Computed values

compound & symmetry & theory & remark & result \\
\hline
tetragonal RbCs$_{2}$F$_{3}$ & I4/mmm, #139 & HSE & - & calculated band gap 7.22 eV \\
Li2BeSiTe4 & I-4 & GGA-PBEsol & without LO-TO splitting & highest Γ-point phonon frequency 456 cm⁻¹ \\
Si:H glass (92 at.% Si and 8 at.% H, mass density 2.391 g cm⁻³) & - & r2SCAN with HSE06's shift & a learned potential made the glass; this method failed a lab check: refractive index & refractive index (633 nm) 4.345 \\
monoclinic TiHf$_{5}$CN$_{5}$ & Pm, #6 & HSE & - & DOS within ~0.4 eV of E$_{F}$ 0.259 states/eV per atom \\
TaVFe2 & P4/mmm & r²SCAN & - & electric field gradient V$_{zz}$ at Ta 2.75 ×10²¹ V/m²; EFG asymmetry parameter η at the Ta site 0.00; Ta NQCC (absolute value) 211 MHz; highest nuclear quadrupole resonance frequency of tantalum 45.1 MHz; electric field gradient V$_{zz}$ at V -0.20 ×10²¹ V/m²; EFG asymmetry parameter η at the V site 0.00 \\
orthorhombic Co$_{5}$Fe$_{6}$WY & Imm2, #44 & r²SCAN & - & Y 4d orbital occupancy per atom 2.3; yttrium 4d band centre (filled states only, Fermi level at zero) -2.51 eV; W 5d orbital occupancy per atom 5.2; tungsten 5d band centre (filled states only, Fermi level at zero) -2.97 eV; Fe 3d orbital occupancy per atom 6.7; iron 3d band centre (filled states only, Fermi level at zero) -2.76 eV \\
trigonal BaSiTeO$_{6}$ & P312, #149 & r²SCAN & - & average Bader charge of Ba 1.71 e; average Bader charge of Si 3.31 e; average Bader charge of Te 3.42 e; average Bader charge of O -1.41 e \\
Pt5Ag7 & Pm & vdW-DF3-opt2 & - & net spin moment 0.00 μB/atom \\